DFT results

- In4ICl3 in Cmmm: r²SCAN+rVV10 shifted to the HSE06 gap na(589 nm) 2.78, refractive index nb at 589 nm 2.79, refractive index n in the crystallographic c direction at λ = 589 nm 2.82
- 9R-barium ruthenate in R-3m: r²SCAN shifted to the HSE06 gap ordinary index no at 589 nm (E ⊥ c) 2.08, refractive index n in the crystallographic c direction at λ = 589 nm 3.70
- potassium mercury palladium chloride KHgPdCl6 in C2: r²SCAN+rVV10 shifted to the HSE06 gap n (λ = 589 nm, E at 23° to c) 2.12, RI at 589 nm (vibration direction 28° from b) 2.18, index of refraction at 589 nm along a principal axis tilted 26° from a 2.31
- BaZnOS in P3m1: r²SCAN shifted to the HSE06 gap ordinary index no at 589 nm (E ⊥ c) 2.26, refractive index n in the crystallographic c direction at λ = 589 nm 2.05
- CaCuCmO3Cl in P4/nmm: r²SCAN shifted to the HSE06 gap ordinary index no at 589 nm (E ⊥ c) 2.38, refractive index n in the crystallographic c direction at λ = 589 nm 1.97
- thallium zinc plutonium oxide Tl2ZnPu3O12 in C2/m: r²SCAN shifted to the HSE06 gap index of refraction at 589 nm along a principal axis tilted 11° from a 2.28, refractive index nb at 589 nm 2.45, n (λ = 589 nm, E at 42° to c) 2.51
- titanium vanadium iodide TiVI6 in P-31m: r²SCAN+U+rVV10 shifted to the HSE06 gap ordinary index no at 589 nm (E ⊥ c) 3.11, refractive index n in the crystallographic c direction at λ = 589 nm 2.47
- cesium praseodymium actinium oxide Cs4PrAc3O8 in R-3m: r²SCAN shifted to the HSE06 gap ordinary index no at 589 nm (E ⊥ c) 1.95, refractive index n in the crystallographic c direction at λ = 589 nm 1.89